Calculated properties

Calculations on hexagonal Co2Li9Sr (No. 191) with MACE-MPA-0 (machine-learned potential) yield a cell volume V (Z = 1) of 233.5 Å³.
Calculations on tetragonal Ni2KSe2 (No. 139) with rev-vdW-DF2 yield a cell volume V of 197.0 Å³, a number of formula units Z of 2 and a volume per atom of 19.70 Å³.
With DFT-PBEsol, we obtain for TaNi12Ge3 (P4/mmm) a volume of the unit cell (Z = 1) of 179.0 Å³ and a volume per atom of 11.19 Å³.
Calculations on LiCo7 (Im-3m) with DFT-r2SCAN yield a unit cell volume (Z = 2) of 174.2 Å³ and a volume per atom of 10.89 Å³.
With DFT-PBEsol, we obtain for tetragonal Fe2BaSe4 (No. 87) (remark: not the ground state) a cell volume V of 312.1 Å³ and a number of formula units Z of 2.
Calculations on orthorhombic Sn2Sc2Mg2O9 (No. 60) with DFT-HSE06 yield a volume of the unit cell (Z = 4) of 691.8 Å³.
Calculations on cubic LaAlO3 (Pm-3m) with DFT-PBEsol yield a cell volume V of 53.63 Å³ and a number of formula units Z of 1.
Calculations on tetragonal RuNi2V (No. 119) with DFT-r2SCAN yield a volume of the unit cell (8 atoms) of 95.12 Å³.
Calculations on hexagonal V3N (No. 182) with r2SCAN+rVV10 yield a unit cell volume (Z = 2) of 90.19 Å³.
With DFT-r2SCAN, we obtain for orthorhombic InCu3Ba2 (No. 69) a unit cell volume of 1336 Å³, a number of atoms in the cell of 48 and a volume per atom of 27.83 Å³.
Calculations on rhombohedral Al3PdTi2 (No. 166) with DFT-r2SCAN yield a cell volume V (hexagonal axes) of 283.6 Å³ and a number of atoms in the cell of 18.
Calculations on orthorhombic Np3Si4 (No. 65) with DFT-r2SCAN yield a volume of the unit cell of 288.5 Å³, a number of formula units Z of 2 and a volume per atom of 20.61 Å³.
With r2SCAN+rVV10, we obtain for rhombohedral tin(II) telluride (No. 166) a volume of the unit cell (hexagonal axes, Z = 6) of 403.4 Å³.
With DFT-r2SCAN, we obtain for monoclinic Mo2MnO4 (No. 3) a volume of the unit cell (28 atoms) of 317.8 Å³.
With DFT-r2SCAN, we obtain for hexagonal In3Pt2PdY3 (No. 189) a cell volume of 194.8 Å³ and a number of formula units Z of 1.
With MACE-MPA-0 (machine-learned potential), we obtain for cubic ordered Sr0.5Ca0.5SnO3 (No. 225) a unit cell volume (40 atoms) of 546.7 Å³.